{"formula": "Na3WH8", "sg": "I-42m, no. 121", "xc": "r2SCAN meta-GGA", "W-projected spin moment magnitude from a calculation with spin-orbit coupling [μ_B]": 0.27}
{"formula": "BaGdAuS3", "sg": "Cmcm, no. 63", "xc": "r2SCAN meta-GGA", "Gd-projected spin moment magnitude from a calculation with spin-orbit coupling [μ_B]": 6.94}
{"formula": "Ce2H2I3Cl", "sg": "P3m1, no. 156", "xc": "r²SCAN+rVV10", "Ce-projected spin moment magnitude from a calculation with spin-orbit coupling [μ_B]": 0.92}
{"formula": "FePd8Au2", "sg": "C2/m, no. 12", "xc": "r2SCAN meta-GGA", "Fe-projected spin moment magnitude from a calculation with spin-orbit coupling [μ_B]": 3.63, "Pd-projected spin moment magnitude from a calculation with spin-orbit coupling [μ_B]": 0.28, "total spin moment M_spin with spin–orbit coupling (SOC) [μB per formula unit]": 5.78}
{"formula": "BiCrSnO6", "sg": "P4_2nm, no. 102", "xc": "r²SCAN+U", "Cr-projected spin moment magnitude from a calculation with spin-orbit coupling [μ_B]": 2.42}
{"formula": "V2Pd8Sn", "sg": "C2/m", "xc": "r2SCAN meta-GGA", "V-projected spin moment magnitude from a calculation with spin-orbit coupling [μ_B]": 1.75}
{"formula": "TlCrTe2", "sg": "P-3m1, no. 164", "xc": "r²SCAN+rVV10", "Cr-projected spin moment magnitude from a calculation with spin-orbit coupling [μ_B]": 3.26}
{"formula": "Fe5Co6Ir", "sg": "Cmmm", "xc": "r2SCAN meta-GGA", "Fe-projected spin moment magnitude from a calculation with spin-orbit coupling [μ_B]": 3.07, "Co-projected spin moment magnitude from a calculation with spin-orbit coupling [μ_B]": 1.99, "Ir-projected spin moment magnitude from a calculation with spin-orbit coupling [μ_B]": 0.82, "total spin moment M_spin with spin–orbit coupling (SOC) [μB per formula unit]": 26.82}